Compound	Theory	Result
Fm-3m KI(100) on Fd-3m Si(100), fit 3	r2SCAN+rVV10	smallest cross-interface atomic separation 2.78 Å; dipole potential step across the interface -1.75 eV
Im-3m Ta(100)/C2/c BiVO4(010)	r2SCAN+rVV10	smallest cross-interface atomic separation 1.99 Å; dipole potential step across the interface -1.34 eV
I-42d MgGeP2(001)/Fm-3m CrN(100)	r2SCAN+rVV10	smallest cross-interface atomic separation 1.78 Å
P-43m Cu3VSe4(100)/F-43m BeSe(100)	r2SCAN+rVV10	smallest cross-interface atomic separation 2.27 Å